DFT results

Sc6MnRu5 in No. 71 by r2SCAN -> energy above hull 0.0 meV/atom, cohesive energy 5.44 eV/atom, states at Fermi level 0.61 per eV per atom, unenhanced Sommerfeld coefficient 17.2 mJ/(mol K²), density 6.89 g/cm³
RuSi4P4 in No. 1 by r2SCAN -> vibrational entropy (50 K) 4.5 J/(mol K), vibrational entropy (100 K) 29.7 J/(mol K), vibrational entropy (200 K) 100.8 J/(mol K), vibrational entropy (298 K) 165.6 J/(mol K), vibrational entropy (600 K) 305.1 J/(mol K), vibrational entropy (1000 K) 414.9 J/(mol K)
La4Ru2Ag5 in No. 10 by r2SCAN -> energy above hull 50 meV/atom, cohesive energy 4.10 eV/atom, states at Fermi level 0.52 per eV per atom, unenhanced Sommerfeld coefficient 13.5 mJ/(mol K²), density 8.01 g/cm³
vacancy-ordered double perovskite cesium chloroplatinate (Cs2PtCl6) by r2SCAN+rVV10 -> isochoric heat capacity (50 K) 89.1 J/(mol K), isochoric heat capacity (100 K) 149.4 J/(mol K), isochoric heat capacity (200 K) 197.1 J/(mol K), isochoric heat capacity (298 K) 210.6 J/(mol K), isochoric heat capacity (600 K) 220.5 J/(mol K), isochoric heat capacity (1000 K) 223.2 J/(mol K)